Simulation summary

* Mg2VO3 (space group I4/mmm), ion: Na, by: interstitial, directions: 1: HSE06 (on a learned potential's structures, which DFT didn't relax again where its forces were small, with any size correction from that potential's own relaxations, and in HSE06's lattice) (remark: here with no correction for the supercell's size) lowest barrier to long-range interstitial Na migration with the HSE06 hybrid functional 0.484 eV